DFT results

Within r²SCAN, monoclinic Ga3CuSr3 in C2/m, monoclinic is found to have a Cu 3d orbital occupancy per atom of 9.7, a band center ε_3d − E_F of occupied Cu states of -3.11 eV, a Ga 4s orbital occupancy per atom of 1.5, a band center ε_4s − E_F of occupied Ga states of -5.84 eV, a Ga 4p orbital occupancy per atom of 2.8 and a band center ε_4p − E_F of occupied Ga states of -1.57 eV. hexagonal OsTc in P-6m2, hexagonal was studied in r²SCAN, where its Tc 4d orbital occupancy per atom equals 6.0, its band center ε_4d − E_F of occupied Tc states equals -2.95 eV, its Os 5d orbital occupancy per atom equals 6.8 and its band center ε_5d − E_F of occupied Os states equals -3.49 eV. Within r²SCAN, rhombohedral Sc7CoCl12 in R-3, rhombohedral is found to have a Co 3d orbital occupancy per atom of 7.8, a band center ε_3d − E_VBM of occupied Co states of -1.99 eV, a Sc 3d orbital occupancy per atom of 1.7, a band center ε_3d − E_VBM of occupied Sc states of -2.70 eV, a Cl 3p orbital occupancy per atom of 5.5 and a band center ε_3p − E_VBM of occupied Cl states of -5.64 eV. Within r2SCAN+rVV10, rhombohedral CeHBr in R-3m, rhombohedral is found to have a Br 4p orbital occupancy per atom of 5.3 and a band center ε_4p − E_F of occupied Br states of -5.08 eV. monoclinic W4Sr5Ba7N16 in P2_1, monoclinic was studied in r²SCAN, where its Ba 5p orbital occupancy per atom equals 6.0, its band center ε_5p − E_VBM of occupied Ba states equals -11.91 eV, its W 5d orbital occupancy per atom equals 3.9, its band center ε_5d − E_VBM of occupied W states equals -2.89 eV, its N 2p orbital occupancy per atom equals 4.4 and its band center ε_2p − E_VBM of occupied N states equals -1.52 eV. Within r²SCAN, La2BiRhO6 in P21/c is found to have a Bi 6p orbital occupancy per atom of 1.3, a band center ε_6p − E_VBM of occupied Bi states of -5.06 eV, a Rh 4d orbital occupancy per atom of 7.3, a band center ε_4d − E_VBM of occupied Rh states of -2.24 eV, an O 2p orbital occupancy per atom of 4.9 and a band center ε_2p − E_VBM of occupied O states of -3.57 eV. bobierrite (Mg3(PO4)2·8H2O) was studied in r2SCAN+rVV10, where its H 1s orbital occupancy per atom equals 0.4, its band center ε_1s − E_VBM of occupied H states equals -6.79 eV, its P 3p orbital occupancy per atom equals 1.0, its band center ε_3p − E_VBM of occupied P states equals -4.60 eV, its O 2p orbital occupancy per atom equals 5.1 and its band center ε_2p − E_VBM of occupied O states equals -3.07 eV. Within r²SCAN, monoclinic InAgSr4 in P2_1/m, monoclinic is found to have an Ag 4d orbital occupancy per atom of 9.9, a band center ε_4d − E_F of occupied Ag states of -4.97 eV, an In 5s orbital occupancy per atom of 1.7, a band center ε_5s − E_F of occupied In states of -4.96 eV, an In 5p orbital occupancy per atom of 3.6 and a band center ε_5p − E_F of occupied In states of -0.85 eV. rhombohedral VMgI6 in R-3m, rhombohedral was studied in r2SCAN+U+rVV10, where its V 3d orbital occupancy per atom equals 3.6, its band center ε_3d − E_VBM of occupied V states equals -2.32 eV, its I 5p orbital occupancy per atom equals 5.4 and its band center ε_5p − E_VBM of occupied I states equals -1.65 eV. orthorhombic CoMgGeO4 in Imma, orthorhombic was studied in r2SCAN+U, where its Co 3d orbital occupancy per atom equals 7.2, its band center ε_3d − E_VBM of occupied Co states equals -2.54 eV, its Ge 4s orbital occupancy per atom equals 0.6, its band center ε_4s − E_VBM of occupied Ge states equals -8.56 eV, its Ge 4p orbital occupancy per atom equals 0.9 and its band center ε_4p − E_VBM of occupied Ge states equals -5.78 eV. Within r²SCAN, monoclinic ScYGeO5 in C2/c, monoclinic is found to have an Y 4d orbital occupancy per atom of 1.1, a band center ε_4d − E_VBM of occupied Y states of -2.64 eV, a Sc 3d orbital occupancy per atom of 1.2, a band center ε_3d − E_VBM of occupied Sc states of -2.46 eV, a Ge 4s orbital occupancy per atom of 0.5 and a band center ε_4s − E_VBM of occupied Ge states of -6.89 eV. Within r²SCAN, monoclinic Ag6Pt5 in C2/m, monoclinic is found to have a Pt 5d orbital occupancy per atom of 9.1, a band center ε_5d − E_F of occupied Pt states of -2.71 eV, an Ag 4d orbital occupancy per atom of 9.8 and a band center ε_4d − E_F of occupied Ag states of -4.47 eV. Within r²SCAN, BaRhP in P213 is found to have a Ba 5p orbital occupancy per atom of 6.0, a band center ε_5p − E_F of occupied Ba states of -13.43 eV, a Rh 4d orbital occupancy per atom of 8.6, a band center ε_4d − E_F of occupied Rh states of -2.41 eV, a P 3p orbital occupancy per atom of 4.0 and a band center ε_3p − E_F of occupied P states of -3.43 eV. Within r2SCAN+rVV10, rhombohedral PaOBr2 in R3m, rhombohedral is found to have a Br 4p orbital occupancy per atom of 5.2 and a band center ε_4p − E_F of occupied Br states of -4.08 eV. rhombohedral SrTeCl6 in R-3, rhombohedral was studied in r2SCAN+rVV10, where its Te 5s orbital occupancy per atom equals 2.0, its band center ε_5s − E_VBM of occupied Te states equals -10.32 eV, its Te 5p orbital occupancy per atom equals 2.5, its Cl 3p orbital occupancy per atom equals 5.5 and its band center ε_3p − E_VBM of occupied Cl states equals -1.81 eV. orthorhombic ThScCsSe5 in Cmcm, orthorhombic was studied in r2SCAN+rVV10, where its Se 4p orbital occupancy per atom equals 4.6 and its band center ε_4p − E_VBM of occupied Se states equals -2.15 eV.